First-principles data

vanadium molybdenum oxide (V2MoO8) (C2) was studied in PBEsol, where its unit cell volume equals 560.5 Å³, its number of atoms in the cell equals 44 and its volume per atom equals 12.74 Å³.